Computed values

Compound; Space group; Theory; Result
MoSTe; P3̄m1, No. 164; PBE+D3(BJ); "conventional cell volume 122.7 Å³; number of atoms in the cell 6"
TaW₃S₄Se₄; Imm2, No. 44; GFN1-xTB (tight binding); "unit-cell volume (Z = 2) 422.4 Å³; volume per atom 17.60 Å³"
stibiotantalite (TaSbO₄); -; r²SCAN; conventional cell volume (24 atoms) 325.4 Å³
Li₂In₂SeS₃; C2, No. 5; PET-OMat-S (machine-learned potential); "cell volume 387.2 Å³; number of formula units Z 2"
Zr₆Ge₂Al; P6̄2m, No. 189; PBEsol; "unit cell volume (Z = 1) 180.4 Å³; volume per atom 20.04 Å³"
Na3In3TcO8; R-3m; r²SCAN; "unit cell volume (hexagonal axes) 584.5 Å³; number of atoms in the cell 45; volume per atom 12.99 Å³"
cadmium gallium bismuth oxide CdGa₄Bi₄O; R3m, No. 160; r²SCAN; "unit cell volume (hexagonal axes) 865.5 Å³; number of atoms in the cell 30; volume per atom 28.85 Å³"
AuGePSe; R3m, No. 160; HSE12s; "unit cell volume (hexagonal axes) 272.0 Å³; number of formula units Z 3"